1. ZnS [P3m1]: r²SCAN (remark: signs depend on the cell's orientation) piezoelectric stress coefficient e15 -0.09 C/m2, piezoelectric stress coefficient e22 0.00 C/m2, piezoelectric stress coefficient e31 -0.10 C/m2, piezoelectric stress coefficient e33 0.16 C/m2
2. γ-sodium aluminum dioxide: r²SCAN (remark: signs depend on the cell's orientation) piezoelectric stress coefficient e14 0.04 C/m2
3. Ag₂O₄SiZn [I4̄]: r²SCAN (remark: signs depend on the cell's orientation) piezoelectric stress coefficient e14 0.40 C/m2, piezoelectric stress coefficient e15 0.03 C/m2, piezoelectric stress coefficient e31 -0.41 C/m2, piezoelectric stress coefficient e36 0.13 C/m2
4. ordered Ba₀.₂₅Sr₀.₇₅MnO₃ [P6̄m2]: r2SCAN+U and HSE06 (remark: signs depend on the cell's orientation) piezoelectric stress coefficient e22 0.13 C/m2
5. Ag₂BGaO₄ [I4̄]: r²SCAN (remark: signs depend on the cell's orientation) piezoelectric stress coefficient e14 0.21 C/m2, piezoelectric stress coefficient e15 -0.12 C/m2, piezoelectric stress coefficient e31 -0.57 C/m2, piezoelectric stress coefficient e36 0.14 C/m2
6. Ga₂Se₂Te₂Zn [C2]: r2SCAN+rVV10 and r2SCAN (remark: signs depend on the cell's orientation) piezoelectric stress coefficient e34 0.00 C/m2, piezoelectric stress coefficient e36 0.03 C/m2
7. Bi₃GaS₆ [Cmc2₁]: r2SCAN+rVV10 and r2SCAN (remark: signs depend on the cell's orientation) piezoelectric stress coefficient e15 -1.43 C/m2, piezoelectric stress coefficient e24 -0.86 C/m2, piezoelectric stress coefficient e31 -1.10 C/m2, piezoelectric stress coefficient e32 -1.14 C/m2, piezoelectric stress coefficient e33 0.55 C/m2
8. Na3Co(CO3)(PO4) [P21]: r2SCAN+U and HSE06 (remark: signs depend on the cell's orientation) piezoelectric stress coefficient e34 0.00 C/m2, piezoelectric stress coefficient e36 0.00 C/m2